scheelite-type yttrium orthovanadate [I4<sub>1</sub>/a], at 600 K by r2SCAN => lattice thermal conductivity within one 100 nm grain (a) 3.5 W/(m K), lattice thermal conductivity within one 100 nm grain (b) 3.5 W/(m K), lattice thermal conductivity within one 100 nm grain (c) 3.0 W/(m K)
ZrIn2 [I41/amd], (116) surface, ending in ZrIn2 over ZrIn2 by r2SCAN => surface energy 0.96 J/m²
Sr2InAlO5 [Cmc21], at 300 K by r2SCAN => frequency below which heat is carried in 100 nm grains (50%) 91 cm-1, frequency below which heat is carried in 100 nm grains (90%) 287 cm-1
orthorhombic intermetallic IrPd [Pmmn] by r2SCAN => mean Bader charge (Ir) 0.00 e, mean Bader charge (Pd) 0.00 e
hexagonal Sc<sub>4</sub>InC<sub>2</sub>Pb [P-6m2] by WC => density of states within about 0.2 eV of the Fermi level 0.461 states/eV per atom
orthorhombic MnRhSi (manganese rhodium silicide) [Pnma] by r2SCAN => states at the Fermi level per eV per atom of its element (Mn 3d) 0.28, states at the Fermi level per eV per atom of its element (Rh 4d) 0.21, states at the Fermi level per eV per atom of its element (Si 3p) 0.20
SrAl2O4 [P21], -0.5% biaxial strain in the (010) plane by PBEsol => onset of strong absorption (10 per μm) 5.649 eV, reflectance at 589 nm 7.721 %, refractive index at 589 nm 1.770, extinction coefficient at 589 nm 0.000, refractive index at 193 nm 2.193, extinction coefficient at 193 nm 0.260; vs expt.: unstrained SrAl2O4 (P21): refractive index = 1.663 (at 589 nm, greatest principal value)
tetragonal LiHg<sub>2</sub>AlS<sub>4</sub> (lithium mercury aluminum sulfide) [I-4] by r2SCAN + spin-orbit coupling => valence spin splitting 0.00 meV, valence spin splitting coefficient α 0.09 eV Å, conduction spin splitting 0.00 meV